Formula	Space group	Theory	Result
4H-Ge	-	PBEsol	unit-cell volume 182.4 Å³; number of atoms in the cell 8
Co3F10	P21	r²SCAN+U	unit-cell volume 317.7 Å³; number of atoms in the cell 26
TaVN2	Cm	r2SCAN	unit-cell volume (16 atoms) 188.3 Å³
CuAlTe2	Ama2	MACE-MPA-0 (machine-learned potential)	unit-cell volume 903.9 Å³; number of formula units Z 8
Y5Pt4	C2/m	PET-OMAD-S (machine-learned potential)	unit-cell volume 420.3 Å³; number of formula units Z 2
La3YN4	Pm-3m	r2SCAN	unit-cell volume 142.0 Å³; number of formula units Z 1
rhombohedral BaTiO3	-	PBE	unit-cell volume (hexagonal axes, 15 atoms) 200.8 Å³
HfPdAg	I4mm	CHGNet 0.3.0 (machine-learned potential)	unit-cell volume (Z = 2) 108.5 Å³
LiTi2Br8	C2/m	r²SCAN+U+rVV10	unit-cell volume 699.4 Å³; number of formula units Z 2
YTaO4	P21/c	SevenNet-0 (machine-learned potential)	unit-cell volume (24 atoms) 308.0 Å³; volume per atom 12.83 Å³
Zn5SSe4	I-4m2	r2SCAN	unit-cell volume 441.4 Å³; number of formula units Z 2
TaRuPt2	I4/mmm	r2SCAN	unit-cell volume 121.8 Å³; number of formula units Z 2